First-principles data

La8O8Te3Se [P4/mmm, tetragonal] by DFT-HSE06 → computed energy gap 2.74 eV
ordered K0.5Na1.5AuP [Pm, monoclinic] by DFT-r2SCAN → energy above hull (E_hull) 28 meV/atom, cohesive energy E_c 2.76 eV atom⁻¹, theoretical density 5.04 g/cc, DFT+SOC formation energy -0.553 eV atom⁻¹